{"formula": "LiAgRhF5", "sg": "C2/c", "xc": "DFT (r2SCAN)", "effective mass of electrons [mₑ]": 3.10}
{"formula": "Sr2SnS4", "sg": "Pnma, #62", "xc": "r2SCAN+rVV10", "effective mass of electrons [mₑ]": 0.64}
{"formula": "CsAgAu2Se2", "sg": "C2/m, #12", "case": "under biaxial strain of +1.6% in the (001) plane", "xc": "DFT (r2SCAN)", "effective mass of electrons [mₑ]": 0.37}
{"formula": "NaAgMoBr6", "sg": "P-31c, #163", "xc": "r2SCAN+U+rVV10", "effective mass of electrons [mₑ]": 1.40}
{"formula": "FrCsAgGaF6", "sg": "F-43m, #216", "xc": "EV93", "effective mass of electrons [mₑ]": 0.47}
{"formula": "K3BiBr6", "sg": "P21/c, #14", "xc": "r2SCAN+rVV10", "effective mass of electrons [mₑ]": 2.10}
{"formula": "LaYNBr3", "sg": "C2/m, #12", "xc": "r2SCAN+rVV10", "effective mass of electrons [mₑ]": 1.60}
{"formula": "MgFe2O4", "sg": "P4122, #91", "xc": "r2SCAN+U", "effective mass of electrons [mₑ]": 5.90}
{"formula": "KRbU2O6", "sg": "Fm-3m", "xc": "hybrid DFT (HSE06)", "effective mass of electrons [mₑ]": 1.18}
{"formula": "Sr2ZnTeO6", "sg": "C2/m, #12", "xc": "DFT (r2SCAN)", "effective mass of electrons [mₑ]": 0.37}
{"formula": "Rb2ErPuTe4", "sg": "P2/m, #10", "xc": "r2SCAN+rVV10", "effective mass of electrons [mₑ]": 12.00}
{"formula": "MgZn5Se4Te2", "sg": "P31m, #157", "xc": "DFT (PBEsol)", "effective mass of electrons [mₑ]": 0.12}
{"formula": "CsFe2PdCl8", "sg": "C2/m, #12", "xc": "r2SCAN+U+rVV10", "effective mass of electrons [mₑ]": 13.00}
{"formula": "KYTe2", "sg": "R-3m, #166", "xc": "HSE06 with spin-orbit coupling where it matters, over all directions", "effective mass of electrons [mₑ]": 0.50}
{"formula": "α-Li2Te2O5", "xc": "r2SCAN+rVV10", "effective mass of electrons [mₑ]": 3.40}
{"formula": "C6H6S5", "sg": "P21/c, #14", "xc": "r2SCAN+rVV10", "effective mass of electrons [mₑ]": 3.00}
{"formula": "Rb6HBr3Cl2", "sg": "C2/m, #12", "xc": "r2SCAN+rVV10", "effective mass of electrons [mₑ]": 0.91}
{"formula": "KNiIO6", "sg": "P312, #149", "xc": "DFT (r2SCAN)", "effective mass of electrons [mₑ]": 5.10}
{"formula": "TlRhVCl6", "sg": "P312, #149", "xc": "r2SCAN+U+rVV10", "effective mass of electrons [mₑ]": 2.40}
{"formula": "K2Cm2Ti3O10", "sg": "I4/mmm, #139", "xc": "DFT (r2SCAN)", "effective mass of electrons [mₑ]": 0.68}
{"formula": "Tl2WO4", "sg": "I-42m, #121", "xc": "rMGGAC", "effective mass of electrons [mₑ]": 0.61}
{"formula": "MoInO4", "sg": "Cmmm, #65", "xc": "r2SCAN+rVV10", "remark": "doubtful", "effective mass of electrons [mₑ]": 1.38}
{"formula": "RaCe2MnS5", "sg": "I4/mcm, #140", "xc": "DFT (r2SCAN)", "effective mass of electrons [mₑ]": 1.20}
{"formula": "BiCl", "sg": "C2/m, #12", "xc": "r2SCAN+rVV10", "effective mass of electrons [mₑ]": 0.25}